Formula  Symmetry  System  Method  Remark  Result
CsYIr4Ge4  P4/mmm  -  r²SCAN+rVV10  -  average surface energy γ_avg of the Wulff particle 0.91 J/m^2; percentage of total facet area from the dominant form in the equilibrium morphology 52 %; degree of flatness of the equilibrium particle shape 2.61; elongation of the Wulff shape 1; equilibrium crystal shape (ECS) sphericity Ψ 0.80; nanoparticle formation energy (size 5 nm) -0.388 eV atom⁻¹
Ni₈O₉  #166  face: (0 0 1)  r²SCAN+U+rVV10  -  average surface energy γ_avg of the Wulff particle 1.37 J/m^2; degree of flatness of the equilibrium particle shape 1.05; elongation of the Wulff shape 1; equilibrium crystal shape (ECS) sphericity Ψ 0.83; nanoparticle formation energy (size 5 nm) -1.021 eV atom⁻¹; {001} Wulff area fraction 6 %
Hf2Zr3N4  C2/m  -  r²SCAN  -  average surface energy γ_avg of the Wulff particle 1.639 J/m^2; percentage of total facet area from the dominant form in the equilibrium morphology 62 %; degree of flatness of the equilibrium particle shape 1.03; elongation of the Wulff shape 1; equilibrium crystal shape (ECS) sphericity Ψ 0.83; nanoparticle formation energy (size 5 nm) -1.552 eV atom⁻¹
Na4Al3Ge20  Pm-3n  face: (1 0 0)  r²SCAN+rVV10  with most of the surface rearranged  average surface energy γ_avg of the Wulff particle 0.84 J/m^2; degree of flatness of the equilibrium particle shape 1; elongation of the Wulff shape 1; equilibrium crystal shape (ECS) sphericity Ψ 0.97; nanoparticle formation energy (size 5 nm) 0.065 eV atom⁻¹; {100} Wulff area fraction 0.0 %